Simulation summary

Calculations on W₃MoO₁₂ (#107) with LAK (remark: doubtful) yield an extinction coefficient k at 589 nm of 0.460.